crystal, space group, method, cell volume V (Z = 2) [Å³]
AlNi4Sc, "P4/mmm, tetragonal", r2SCAN meta-GGA, 146.4